Cs3Pd6Te2Se6 (Amm2) by r²SCAN => net magnetic moment per formula unit 0.00 μB
CsScFe2F10 (Pmma) by r²SCAN => net magnetic moment per formula unit 0.00 μB
Sr3HfVO7 (I4mm) by PBE (remark: another spin order may be lower) => net magnetic moment per formula unit 0.99 μB
LiCu3TiS4 (P-43m) by r²SCAN => net magnetic moment per formula unit 0.00 μB